Task: estimate the r²SCAN+rVV10 result for HfCl2IBr (space group No. 7).
Answer: unit cell volume (10 atoms) 324.3 Å³

Task: estimate the PET-OMAD-S (machine-learned potential) result for BSi2Bi (space group I-42d).
Answer: unit cell volume 305.9 Å³ and number of atoms in the cell 16

Q: What does DFT (r2SCAN) give for NiRu4P3 (space group No. 186)?
A: The unit cell volume is 213.3 Å³ and the number of formula units Z is 2.

Q: What does DFT (LDA) give for GaGeSbTe4 (space group I-4m2)?
A: The unit cell volume is 391.1 Å³ and the number of atoms in the cell is 14.

Task: estimate the r²SCAN+rVV10 result for EuBi3O4Br4 (space group No. 99).
Answer: unit cell volume 248.6 Å³, number of formula units Z 1 and volume per atom 20.72 Å³

Q: What does r²SCAN+rVV10 give for CaAg2HgCl6 (space group No. 148)?
A: The unit cell volume (hexagonal axes) is 746.4 Å³ and the number of atoms in the cell is 30.

Q: What does PET-MAD-S 1.6 (machine-learned potential) give for Al5P2Sb3 (space group No. 160)?
A: The unit cell volume (hexagonal axes) is 771.9 Å³ and the number of formula units Z is 3.

Q: What does hybrid DFT (HSE06) give for Cs2AgMoCl6 (space group No. 225)?
A: The unit cell volume is 1149 Å³ and the number of atoms in the cell is 40.